formula, symmetry, functional, harmonic average of the effective mass of holes over crystal directions [m_0]
ordered InP₀.₇₅Sb₀.₂₅, "I-42m, #121", r2SCAN, 0.115